DFT results

Compound  Space group  Method  Result
rhombohedral AcBrClF  R3m  r2SCAN + spin-orbit coupling  spin-orbit splitting energy Δ0 of the valence band 0.54 eV; valence-band spin-splitting energy 5 meV; spin-splitting coefficient αVB 0.10 eV Å; spin-splitting energy ΔE (CB) 0.00 meV
CaMg5Se6  C2/m  r2SCAN + spin-orbit coupling  spin-orbit splitting energy Δ0 of the valence band 0.41 eV; valence-band spin-splitting energy 0.00 meV; spin-splitting coefficient αVB 0.00 eV Å; spin-splitting energy ΔE (CB) 0.00 meV; spin-splitting strength α in the conduction band 0.00 eV Å